DFT results

Task: estimate the PBEsol result for hexagonal BiSe (space group P6_3/mmc, no. 194).
Answer: volume of the unit cell 106.6 Å³ and number of atoms in the cell 4

Task: estimate the r²SCAN result for TaNbP2O10 (space group P4mm).
Answer: conventional cell volume 168.0 Å³ and number of formula units Z 1